{"formula": "Ga3 Ge1 Rh4", "sg": "P4/mmm", "xc": "r²SCAN", "unscreened plasma energy of the conduction electrons [eV]": 5.17, "lowest unscreened intraband plasma energy over electric-field directions [eV]": 4.44, "position of the lowest plasmon resonance [eV]": 19.92, "percentage of solar radiation absorbed by an opaque slab [%]": 42, "visible light transmittance of a 10 nm film [%]": 26, "spectral extent of optical hyperbolicity [eV]": 0.00}
{"formula": "La2 Pt1 Rh2 Si3", "sg": "Amm2", "xc": "r²SCAN", "single-crystal elastic constant C11 [GPa]": 225, "single-crystal elastic constant C12 [GPa]": 97.9, "single-crystal elastic constant C13 [GPa]": 104, "single-crystal elastic constant C22 [GPa]": 206, "single-crystal elastic constant C23 [GPa]": 89.2, "single-crystal elastic constant C33 [GPa]": 213}